First-principles data

r²SCAN gives ZnRhHf4 (P4/mmm, #123) a Drude plasma energy ħΩ_p of 4.03 eV, an rms band velocity at the Fermi level of 4.63 ×10⁵ m/s, a bulk resistivity × electron mean free path of 14.5 ×10⁻¹⁶ Ω m², a minimum plasma frequency of 2.99 eV, a max. plasma freq. of 4.46 eV and a ρλ product along the best axis of 12.1 ×10⁻¹⁶ Ω m². r²SCAN+rVV10 predicts that GaCa4N (Cmcm, #63) has a Drude plasma energy ħΩ_p of 2.16 eV, an rms band velocity at the Fermi level of 3.29 ×10⁵ m/s, a bulk resistivity × electron mean free path of 39.6 ×10⁻¹⁶ Ω m², a minimum plasma frequency of 0.82 eV, a max. plasma freq. of 3.32 eV and a ρλ product along the best axis of 18.7 ×10⁻¹⁶ Ω m². r²SCAN gives Heusler Pd2MnSb (Fm-3m) a Drude plasma energy ħΩ_p of 5.27 eV, an rms band velocity at the Fermi level of 7.27 ×10⁵ m/s, a bulk resistivity × electron mean free path of 13.9 ×10⁻¹⁶ Ω m² and a degree of transport spin polarisation of 45 %. r²SCAN predicts that Ga3RuY2 (P63/mmc, #194) has a Drude plasma energy ħΩ_p of 2.38 eV, an rms band velocity at the Fermi level of 3.28 ×10⁵ m/s, a bulk resistivity × electron mean free path of 31.0 ×10⁻¹⁶ Ω m², a minimum plasma frequency of 2.08 eV, a max. plasma freq. of 2.51 eV and a ρλ product along the best axis of 29.4 ×10⁻¹⁶ Ω m². r²SCAN predicts that MgAg2Zn2 (C2/m) has a Drude plasma energy ħΩ_p of 7.60 eV, an rms band velocity at the Fermi level of 12.2 ×10⁵ m/s, a bulk resistivity × electron mean free path of 10.9 ×10⁻¹⁶ Ω m², a minimum plasma frequency of 6.86 eV, a max. plasma freq. of 8.43 eV and a ρλ product along the best axis of 9.08 ×10⁻¹⁶ Ω m². r²SCAN predicts that SnSc2Y (P4/mmm, #123) has a Drude plasma energy ħΩ_p of 3.17 eV, an rms band velocity at the Fermi level of 3.91 ×10⁵ m/s, a bulk resistivity × electron mean free path of 20.2 ×10⁻¹⁶ Ω m², a minimum plasma frequency of 2.99 eV, a max. plasma freq. of 3.26 eV and a ρλ product along the best axis of 19.1 ×10⁻¹⁶ Ω m². r²SCAN predicts that Ga2Cu3Dy (P6/mmm, #191) has a Drude plasma energy ħΩ_p of 5.23 eV, an rms band velocity at the Fermi level of 6.38 ×10⁵ m/s, a bulk resistivity × electron mean free path of 12.1 ×10⁻¹⁶ Ω m², a minimum plasma frequency of 5.01 eV, a max. plasma freq. of 5.66 eV and a ρλ product along the best axis of 11.3 ×10⁻¹⁶ Ω m². r²SCAN gives Tl (P63/mmc) a Drude plasma energy ħΩ_p of 7.45 eV, an rms band velocity at the Fermi level of 12.5 ×10⁵ m/s, a bulk resistivity × electron mean free path of 11.5 ×10⁻¹⁶ Ω m², a minimum plasma frequency of 6.94 eV, a max. plasma freq. of 8.38 eV and a ρλ product along the best axis of 9.01 ×10⁻¹⁶ Ω m². r²SCAN gives InZrHf2 (I4/mmm, #139) a Drude plasma energy ħΩ_p of 3.52 eV, an rms band velocity at the Fermi level of 3.49 ×10⁵ m/s, a bulk resistivity × electron mean free path of 15.3 ×10⁻¹⁶ Ω m², a minimum plasma frequency of 2.00 eV, a max. plasma freq. of 4.07 eV and a ρλ product along the best axis of 11.5 ×10⁻¹⁶ Ω m². r²SCAN predicts that ZnRhY (Cmcm, #63) has a Drude plasma energy ħΩ_p of 4.14 eV, an rms band velocity at the Fermi level of 4.95 ×10⁵ m/s, a bulk resistivity × electron mean free path of 15.3 ×10⁻¹⁶ Ω m², a minimum plasma frequency of 3.31 eV, a max. plasma freq. of 4.61 eV and a ρλ product along the best axis of 12.8 ×10⁻¹⁶ Ω m². r²SCAN gives AlAu4La (Cmmm, #65) a Drude plasma energy ħΩ_p of 5.45 eV, an rms band velocity at the Fermi level of 7.48 ×10⁵ m/s, a bulk resistivity × electron mean free path of 13.0 ×10⁻¹⁶ Ω m², a minimum plasma frequency of 4.68 eV, a max. plasma freq. of 6.12 eV and a ρλ product along the best axis of 10.9 ×10⁻¹⁶ Ω m². r²SCAN+rVV10 predicts that ScYSbSe (R3m, #160) has a Drude plasma energy ħΩ_p of 2.47 eV, an rms band velocity at the Fermi level of 3.52 ×10⁵ m/s, a bulk resistivity × electron mean free path of 30.0 ×10⁻¹⁶ Ω m², a minimum plasma frequency of 1.98 eV, a max. plasma freq. of 2.69 eV and a ρλ product along the best axis of 26.0 ×10⁻¹⁶ Ω m². r²SCAN gives Pd9VSc2 (P4/mmm, #123) a Drude plasma energy ħΩ_p of 2.75 eV, an rms band velocity at the Fermi level of 3.34 ×10⁵ m/s, a bulk resistivity × electron mean free path of 24.4 ×10⁻¹⁶ Ω m², a minimum plasma frequency of 1.77 eV, a max. plasma freq. of 3.12 eV and a ρλ product along the best axis of 19.7 ×10⁻¹⁶ Ω m². r²SCAN predicts that Pd3Sr3Sb (Cmcm, #63) has a Drude plasma energy ħΩ_p of 2.45 eV, an rms band velocity at the Fermi level of 3.11 ×10⁵ m/s, a bulk resistivity × electron mean free path of 28.3 ×10⁻¹⁶ Ω m², a minimum plasma frequency of 1.73 eV, a max. plasma freq. of 2.96 eV and a ρλ product along the best axis of 20.8 ×10⁻¹⁶ Ω m². r²SCAN+U gives BaFeRuO6 (P312) a Drude plasma energy ħΩ_p of 0.31 eV, an rms band velocity at the Fermi level of 0.80 ×10⁵ m/s, a bulk resistivity × electron mean free path of 445 ×10⁻¹⁶ Ω m², a minimum plasma frequency of 0.18 eV, a max. plasma freq. of 0.36 eV and a ρλ product along the best axis of 350 ×10⁻¹⁶ Ω m². r²SCAN gives In2AgMg4 (Cmmm, #65) a Drude plasma energy ħΩ_p of 6.38 eV, an rms band velocity at the Fermi level of 10.7 ×10⁵ m/s, a bulk resistivity × electron mean free path of 13.4 ×10⁻¹⁶ Ω m², a minimum plasma frequency of 5.62 eV, a max. plasma freq. of 7.62 eV and a ρλ product along the best axis of 9.79 ×10⁻¹⁶ Ω m². r²SCAN gives NiFe2 (Cmcm, #63) a Drude plasma energy ħΩ_p of 6.52 eV, an rms band velocity at the Fermi level of 6.93 ×10⁵ m/s, a bulk resistivity × electron mean free path of 10.0 ×10⁻¹⁶ Ω m², a minimum plasma frequency of 6.35 eV, a max. plasma freq. of 6.66 eV and a ρλ product along the best axis of 9.72 ×10⁻¹⁶ Ω m². r²SCAN predicts that Ti3In2S6 (P-1, #2) has a Drude plasma energy ħΩ_p of 1.27 eV, an rms band velocity at the Fermi level of 2.24 ×10⁵ m/s, a bulk resistivity × electron mean free path of 71.3 ×10⁻¹⁶ Ω m², a minimum plasma frequency of 0.56 eV, a max. plasma freq. of 2.02 eV and a ρλ product along the best axis of 29.5 ×10⁻¹⁶ Ω m². r²SCAN gives Al2Pd4YCa (P-6m2, #187) a Drude plasma energy ħΩ_p of 5.25 eV, an rms band velocity at the Fermi level of 6.32 ×10⁵ m/s, a bulk resistivity × electron mean free path of 12.3 ×10⁻¹⁶ Ω m², a minimum plasma frequency of 4.20 eV, a max. plasma freq. of 5.70 eV and a ρλ product along the best axis of 10.5 ×10⁻¹⁶ Ω m². r²SCAN predicts that Ta4BC2 (Cmcm, #63) has a Drude plasma energy ħΩ_p of 3.40 eV, an rms band velocity at the Fermi level of 4.10 ×10⁵ m/s, a bulk resistivity × electron mean free path of 18.7 ×10⁻¹⁶ Ω m², a minimum plasma frequency of 2.92 eV, a max. plasma freq. of 3.92 eV and a ρλ product along the best axis of 15.9 ×10⁻¹⁶ Ω m². r²SCAN gives Fe4ScP12 (Im-3, #204) a Drude plasma energy ħΩ_p of 1.60 eV, an rms band velocity at the Fermi level of 1.73 ×10⁵ m/s and a bulk resistivity × electron mean free path of 39.0 ×10⁻¹⁶ Ω m². r²SCAN predicts that Zn13Rh2 (P-1, #2) has a Drude plasma energy ħΩ_p of 4.61 eV, an rms band velocity at the Fermi level of 6.57 ×10⁵ m/s, a bulk resistivity × electron mean free path of 16.3 ×10⁻¹⁶ Ω m², a minimum plasma frequency of 4.22 eV, a max. plasma freq. of 5.03 eV and a ρλ product along the best axis of 13.9 ×10⁻¹⁶ Ω m². r²SCAN gives Zn2CuCa (R3m, #160) a Drude plasma energy ħΩ_p of 6.54 eV, an rms band velocity at the Fermi level of 8.78 ×10⁵ m/s, a bulk resistivity × electron mean free path of 10.8 ×10⁻¹⁶ Ω m², a minimum plasma frequency of 4.25 eV, a max. plasma freq. of 7.42 eV and a ρλ product along the best axis of 8.79 ×10⁻¹⁶ Ω m². r²SCAN gives Ga2In2Ag5 (C2/m, #12) a Drude plasma energy ħΩ_p of 6.51 eV, an rms band velocity at the Fermi level of 10.2 ×10⁵ m/s, a bulk resistivity × electron mean free path of 12.5 ×10⁻¹⁶ Ω m², a minimum plasma frequency of 6.09 eV, a max. plasma freq. of 7.10 eV and a ρλ product along the best axis of 10.5 ×10⁻¹⁶ Ω m². r²SCAN gives IrCoHf2 (P4/mmm, #123) a Drude plasma energy ħΩ_p of 4.15 eV, an rms band velocity at the Fermi level of 4.78 ×10⁵ m/s, a bulk resistivity × electron mean free path of 14.9 ×10⁻¹⁶ Ω m², a minimum plasma frequency of 1.90 eV, a max. plasma freq. of 4.90 eV and a ρλ product along the best axis of 10.9 ×10⁻¹⁶ Ω m². r²SCAN predicts that GaAu4Ag (Imma, #74) has a Drude plasma energy ħΩ_p of 6.88 eV, an rms band velocity at the Fermi level of 10.3 ×10⁵ m/s, a bulk resistivity × electron mean free path of 11.2 ×10⁻¹⁶ Ω m², a minimum plasma frequency of 6.38 eV, a max. plasma freq. of 7.76 eV and a ρλ product along the best axis of 9.22 ×10⁻¹⁶ Ω m². r²SCAN gives CuNi2Ti2 (P4/mbm, #127) a Drude plasma energy ħΩ_p of 3.55 eV, an rms band velocity at the Fermi level of 2.86 ×10⁵ m/s, a bulk resistivity × electron mean free path of 12.0 ×10⁻¹⁶ Ω m², a minimum plasma frequency of 2.95 eV, a max. plasma freq. of 4.51 eV and a ρλ product along the best axis of 8.77 ×10⁻¹⁶ Ω m². r²SCAN gives WMoSi4 (P4/mmm) a Drude plasma energy ħΩ_p of 2.47 eV, an rms band velocity at the Fermi level of 6.83 ×10⁵ m/s, a bulk resistivity × electron mean free path of 55.8 ×10⁻¹⁶ Ω m², a minimum plasma frequency of 2.33 eV, a max. plasma freq. of 2.72 eV and a ρλ product along the best axis of 49.0 ×10⁻¹⁶ Ω m². r²SCAN predicts that Fe2Cr3Si2 (R3m, #160) has a Drude plasma energy ħΩ_p of 2.31 eV, an rms band velocity at the Fermi level of 1.88 ×10⁵ m/s, a bulk resistivity × electron mean free path of 21.9 ×10⁻¹⁶ Ω m², a minimum plasma frequency of 1.36 eV, a max. plasma freq. of 2.66 eV and a ρλ product along the best axis of 16.2 ×10⁻¹⁶ Ω m². r²SCAN predicts that CuNiPdSe4 (Imma) has a Drude plasma energy ħΩ_p of 2.48 eV, an rms band velocity at the Fermi level of 3.30 ×10⁵ m/s, a bulk resistivity × electron mean free path of 28.6 ×10⁻¹⁶ Ω m², a minimum plasma frequency of 2.40 eV, a max. plasma freq. of 2.61 eV and a ρλ product along the best axis of 26.2 ×10⁻¹⁶ Ω m². r²SCAN predicts that Pd4La2Ge3Si (P-4m2, #115) has a Drude plasma energy ħΩ_p of 4.58 eV, an rms band velocity at the Fermi level of 5.37 ×10⁵ m/s, a bulk resistivity × electron mean free path of 13.1 ×10⁻¹⁶ Ω m², a minimum plasma frequency of 3.06 eV, a max. plasma freq. of 5.18 eV and a ρλ product along the best axis of 10.5 ×10⁻¹⁶ Ω m². r²SCAN gives TiCeNa2S4 (P2/m, #10) a Drude plasma energy ħΩ_p of 0.39 eV, an rms band velocity at the Fermi level of 0.66 ×10⁵ m/s, a bulk resistivity × electron mean free path of 274 ×10⁻¹⁶ Ω m², a minimum plasma frequency of 0.30 eV, a max. plasma freq. of 0.48 eV and a ρλ product along the best axis of 203 ×10⁻¹⁶ Ω m².